Calculated properties

Q: What does PBEsol give for Ni8Sb (I4/mmm)?
A: The ΔH_f is -0.1 eV/atom.

Q: What does r2SCAN give for SrAg2Ga2 (I4/mmm)?
A: The imaginary part of the interband dielectric function at 3 eV is 5.8 and the imaginary part of the interband dielectric function at 5 eV is 5.8.

Q: What does r2SCAN give for SnK3F9 (C2/c)?
A: The calculated direct gap E_g,dir with spin-orbit coupling included is 3.08 eV.

Q: What does r2SCAN give for BaPdI4O12 (P1)?
A: The principal EFG component V_zz at the Ba site is 11.3 ×10²¹ V/m², the EFG asymmetry parameter η at the Ba site is 0.82, the magnitude of C_Q(Ba) is 64.5 MHz and the maximum barium nuclear quadrupole resonance (NQR) frequency is 35.7 MHz.

Q: What does r2SCAN+rVV10 with HSE06 band edges give for a Hg-on-Cd antisite defect (HgCd) in Cd3HgSe4 (Pmn2_1) (lattice site 2a (0 0.83 0.5), growth environment most favourable for its incorporation)?
A: The formation energy ΔE_f with the Fermi level at the center of the bandgap is 0.07 eV.

Task: estimate the r2SCAN result for LaMgBePN4 (P31).
Answer: ΔH_f -1.2 eV/atom

Q: What does SevenNet-0 (machine-learned potential) give for La4In2O (I4/mmm)?
A: The Hill shear modulus is 10.52 GPa, the aggregate Young's modulus Y (VRH) is 29.58 GPa, the elastic stiffness c11 is 101.9 GPa, the elastic stiffness c12 is 55.41 GPa, the elastic stiffness c13 is 32.32 GPa and the elastic stiffness c33 is 59.07 GPa.

Q: What does r2SCAN shifted to the HSE06 gap give for Tc2Ho5O12 (C2/m) (remark: 4f levels left out)?
A: The calculated E_onset − E_g is 0.11 eV, the lowest photon energy with direct absorption coefficient α_dir ≥ 10 μm⁻¹ is 1.32 eV, the direct optical absorption coefficient α at λ = 589 nm is 0.00 per μm and the ideal solar cell efficiency for a 0.5 μm thick absorber with direct absorption only is 17.0 %.